Calculated properties

1. hafnia (HfO2) (C2/m, #12): DFT-PBE unit-cell volume (Z = 8) 351.6 Å³
2. manganese tetraboride (MnB4) (P2_1/c, #14): MS2 conventional cell volume 143.8 Å³, number of atoms in the cell 20
3. tellurium (Te) (Pm-3m, #221): DFT-PBEsol unit cell volume 31.25 Å³, number of atoms in the cell 1, volume per atom 31.25 Å³
4. Cs2Ta2Te3Se3 (C2): r²SCAN+rVV10 unit cell volume 664.0 Å³, number of formula units Z 2, volume per atom 33.20 Å³
5. Ti3W2Zn (Cmmm): MACE-MPA-0 (machine-learned potential) volume of the conventional unit cell 188.2 Å³, number of formula units Z 2, volume per atom 15.69 Å³
6. wurtzite tin carbide: DFT-PBEsol unit cell volume 63.62 Å³, number of formula units Z 2
7. Zr-Ti-Rh compound Zr3TiRh2 (P4/mmm, #123): DFT-r2SCAN unit cell volume 111.1 Å³, number of formula units Z 1, volume per atom 18.52 Å³
8. Zr-Sn compound Zr2Sn (P6_3/mmc, #194): PET-MAD-S 1.6 (machine-learned potential) volume of the unit cell (6 atoms) 132.4 Å³, volume per atom 22.06 Å³
9. Mo3ReS8 (molybdenum rhenium sulfide) (P-6m2, #187): PBE+D3(BJ) unit cell volume 205.6 Å³, number of atoms in the cell 12
10. PtZr3S6Se2 (R-3m, #166): DFT-PBEsol volume of the conventional unit cell (hexagonal axes) 800.5 Å³, number of atoms in the cell 36, volume per atom 22.24 Å³
11. rock-salt lithium bromide: MACE-MPA-0 (machine-learned potential) unit cell volume 168.9 Å³, number of atoms in the cell 8, volume per atom 21.11 Å³
12. mercury(I) bromide (HgBr) (I4/mmm, #139): r²SCAN+D4 unit cell volume (8 atoms) 245.4 Å³
13. Na2Pd3Se4 (sodium palladium selenide) (Fmmm, #69): vdW-DF3-opt2 unit cell volume 803.8 Å³, number of atoms in the cell 36, volume per atom 22.33 Å³
14. Cu-Pt-Ag-Al compound CuPtAgAl (F-43m, #216): DFT-r2SCAN conventional cell volume 234.1 Å³, number of formula units Z 4
15. Co4GeSi3 (R3, #146): DFT (LDA) conventional cell volume (hexagonal axes, 24 atoms) 256.6 Å³
16. NbHf3O8 (C222): DFT-PBEsol volume of the unit cell (24 atoms) 325.5 Å³
17. BaAl3GaO7 (barium aluminum gallium oxide) (P6_3, #173): MACE-MPA-0 (machine-learned potential) volume of the conventional unit cell (24 atoms) 296.1 Å³, volume per atom 12.34 Å³
18. RbRa27In24OSe19 (Cm, #8): DFT-r2SCAN cell volume V (Z = 2) 5335 Å³
19. BaIn2Se4 (barium indium selenide) (I422, #97): DFT-PBEsol unit-cell volume (Z = 2) 423.7 Å³
20. CaRhN (calcium rhodium nitride) (P4/mmm, #123): optB88-vdW cell volume 48.69 Å³, number of formula units Z 1
21. body-centered cubic platinum: GFN1-xTB (tight binding) unit cell volume 34.37 Å³, number of atoms in the cell 2
22. Y-Rh-Zn-Sn compound Y2Rh5Zn2Sn (P4/mbm, #127): DFT-r2SCAN unit cell volume (20 atoms) 336.2 Å³
23. Hf-Pd-Ag-Al compound HfPdAgAl (F-43m, #216): PET-OMAD-S (machine-learned potential) unit cell volume (Z = 4) 265.6 Å³
24. Zr2CdAl (P4/mmm): DFT (LDA) cell volume V 75.74 Å³, number of atoms in the cell 4